According to MS2, Y2NO (space group R-3m, rhombohedral) has an atomic volume of 14.1 Å³/atom.